Calculated properties

Compound  Symmetry  Case  Functional  Conductivity mass with 10²⁰ electrons per cm³ at 300 K [mₑ]  Complexity factor with 10²⁰ electrons per cm³ at 300 K  Peak power factor with electrons at 300 K for 10 fs along the best axis [μW/(cm K²)]  Conductivity mass with 10²⁰ holes per cm³ at 300 K [mₑ]  Complexity factor with 10²⁰ holes per cm³ at 300 K  Peak power factor with holes at 300 K for 10 fs along the best axis [μW/(cm K²)]
Si5H3Cl  P3  temperature: 300, doping: 20  r2SCAN  0.36  16.3  55.6  0.72  3.0  16.1